First-principles data

MgIr2Sn2 (Pmmn) by r²SCAN => density of states within about 0.2 eV of the Fermi energy 0.383 states/eV per atom
Pd2Zn3 (P-3m1), +3% biaxial strain in the (0001) plane by LDA (VWN) => density of states within about 0.2 eV of the Fermi energy 0.362 states/eV per atom
intermetallic ScNi<sub>4</sub>In (Cmmm, orthorhombic) by BEEF-vdW => density of states within about 0.2 eV of the Fermi energy 0.806 states/eV per atom
magnesium yttrium copper germanide Mg<sub>2</sub>YCu<sub>2</sub>Ge<sub>2</sub> (R-3m, rhombohedral) by LDA => density of states within about 0.2 eV of the Fermi energy 0.221 states/eV per atom
intermetallic MgSc<sub>2</sub>Ni (P4/mmm, tetragonal) by AM05 => density of states within about 0.2 eV of the Fermi energy 0.817 states/eV per atom, Fermi velocity averaged over the Fermi surface 3.814 10⁵ m/s
intermetallic Mn<sub>2</sub>CoGa (F-43m, cubic), biaxial ε<sub>∥</sub> = +2.4%, (001) plane by mBEEF => density of states within about 0.2 eV of the Fermi energy 0.368 states/eV per atom, Fermi velocity averaged over the Fermi surface 4.801 10⁵ m/s, spin polarization near the Fermi level 26.25 %, max. atomic spin moment m<sub>s</sub> 3.642 Bohr magnetons, total energy per atom referenced to zero strain 3.423 meV/atom, mean biaxial stress (tension positive) 1.627 GPa
lanthanum iron phosphide LaFe<sub>2</sub>P<sub>2</sub> (I4/mmm, tetragonal), at 6 GPa by r2SCAN+rVV10 => density of states within about 0.2 eV of the Fermi energy 0.651 states/eV per atom
SnWS<sub>2</sub>Se<sub>2</sub> (P-3m1, trigonal) by SCAN => density of states within about 0.2 eV of the Fermi energy 0.247 states/eV per atom
intermetallic BaCuIn (P-6m2, hexagonal) by LDA => density of states within about 0.2 eV of the Fermi energy 0.666 states/eV per atom, Fermi velocity averaged over the Fermi surface 5.222 10⁵ m/s, polycrystalline shear modulus in the Voigt-Reuss-Hill approximation 13.43 GPa, modulus of elasticity (Hill average) 36.61 GPa, elastic stiffness c11 68.88 GPa, elastic stiffness c12 48.08 GPa
B2 IrAl by OFR2 (remark: doubtful: the average over energy may be far from the value at the Fermi level itself, and can even change the other way) => density of states within about 0.2 eV of the Fermi energy 0.304 states/eV per atom
iridium rhodium germanide IrRhGe<sub>4</sub> (I4<sub>1</sub>/amd, tetragonal), (1 0 0) slab, 8.3 Å thick film by HSE03+SOC => density of states within about 0.2 eV of the Fermi energy 0.402 states/eV per atom
ScSbSe (P4/nmm, tetragonal), +1.5% axial strain in the [001] direction by GGA-PBEsol => density of states within about 0.2 eV of the Fermi energy 0.399 states/eV per atom, total energy per atom referenced to zero strain 1.774 meV/atom, uniaxial stress σ (positive in tension) 1.591 GPa
ZrTaHf2 (Fm-3m) by LDA (VWN) => density of states within about 0.2 eV of the Fermi energy 1.902 states/eV per atom, Fermi velocity averaged over the Fermi surface 3.539 10⁵ m/s
intermetallic Hf<sub>2</sub>FeIn (P4/mmm, tetragonal) by HSE12 => density of states within about 0.2 eV of the Fermi energy 0.450 states/eV per atom
Ni<sub>3</sub>Sb<sub>2</sub>As<sub>2</sub> (P2<sub>1</sub>/c, monoclinic), (0 1 0) slab, 15.9 Å thick film by GGA-PBEsol => density of states within about 0.2 eV of the Fermi energy 0.560 states/eV per atom
TaIr2Cu (I4/mmm), +1.6% biaxial strain in the (001) plane, other dimensions held by r2SCAN+SOC => density of states within about 0.2 eV of the Fermi energy 0.516 states/eV per atom, Fermi velocity averaged over the Fermi surface 4.957 10⁵ m/s, total energy per atom referenced to zero strain 12.77 meV/atom, mean biaxial stress (tension positive) 8.536 GPa
CoCuTi2 (Imm2), on the lattice of CoCuAl2 by HSE12s (remark: doubtful: it relaxed to a cell whose proportions differ from the given one's by over 8%) => density of states within about 0.2 eV of the Fermi energy 0.558 states/eV per atom, Fermi velocity averaged over the Fermi surface 3.423 10⁵ m/s
zirconium gallium carbide Zr<sub>2</sub>GaC (P6<sub>3</sub>/mmc, hexagonal) by r²SCAN => density of states within about 0.2 eV of the Fermi energy 0.321 states/eV per atom, energy relative to the R3m phase -32.17 meV/atom
intermetallic MgTiPd<sub>2</sub> (Fm-3m, cubic), cell parameters taken from MgHfPd<sub>2</sub> by BEEF-vdW => density of states within about 0.2 eV of the Fermi energy 1.013 states/eV per atom, Fermi velocity averaged over the Fermi surface 3.302 10⁵ m/s
intermetallic Rh<sub>3</sub>AgCu<sub>2</sub>Al<sub>2</sub> (Pmmm, orthorhombic), -0.8% axial strain in the [010] direction by GGA-PBEsol => density of states within about 0.2 eV of the Fermi energy 0.360 states/eV per atom, total energy per atom referenced to zero strain 0.591 meV/atom, uniaxial stress σ (positive in tension) -1.837 GPa
RbCd4Bi3 (P4/mmm) by r²SCAN (remark: doubtful) => density of states within about 0.2 eV of the Fermi energy 0.116 states/eV per atom
ReCl<sub>6</sub> (rhenium(VI) chloride) (P-31m, trigonal), under biaxial strain of +2% in the (0001) plane, other dimensions fixed by LDA => density of states within about 0.2 eV of the Fermi energy 0.826 states/eV per atom, spin polarization near the Fermi level 12.97 %, max. atomic spin moment m<sub>s</sub> 0.250 Bohr magnetons
intermetallic Ni<sub>3</sub>Ga (I4/mmm, tetragonal) by r²SCAN => density of states within about 0.2 eV of the Fermi energy 1.268 states/eV per atom, Fermi velocity averaged over the Fermi surface 1.838 10⁵ m/s
TaVWRu (P4mm) by GGA-PBEsol => density of states within about 0.2 eV of the Fermi energy 0.521 states/eV per atom, Fermi velocity averaged over the Fermi surface 3.335 10⁵ m/s